Computed values

We ran PBEsol+DMFT on MoCo5 (Cmmm) and found that its largest lasting moment of a d shell in the paramagnet is 0.437 μB, its largest instantaneous moment of a d shell is 1.761 μB and its mass enhancement of the quasiparticles is 1.698. When BaPbTaNbO6 (F-43m, no. 216) is calculated with PBEsol+DMFT, the largest lasting moment of a d shell in the paramagnet is 0.400 μB, the largest instantaneous moment of a d shell is 1.580 μB and the mass enhancement of the quasiparticles is 1.256. When Fe2CoMn3 intermetallic (P2/m, no. 10) is calculated with PBEsol+DMFT, the largest lasting moment of a d shell in the paramagnet is 0.868 μB, the largest instantaneous moment of a d shell is 2.212 μB and the mass enhancement of the quasiparticles is 1.865.